Formula; Space group; System; Functional; Result
LiTlS; R-3m; -; HSE06; "hole Fermi surface complexity factor (HSE06) 1.6; smallest eigenvalue of the HSE06 hole effective mass tensor 0.21 m_0; HSE06 hole effective mass along the heaviest direction 1.21 m_0; minimum vertical separation between the two highest valence bands near the VBM (HSE06) 1.38 eV; assured valence-band Fermi surface complexity factor Nv*K* from HSE06 1.6; assured DOS mass md* for holes from HSE06 0.66 m_0"
Sr8Sb4SeS; No. 82; carriers: both; HSE06; "hole Fermi surface complexity factor (HSE06) 0.8; assured valence-band Fermi surface complexity factor Nv*K* from HSE06 0.8; minimum vertical separation between the two highest valence bands near the VBM (HSE06) 0.15 eV; HSE06 max(m*_DOS,e, m*_DOS,h) 0.40 m_0"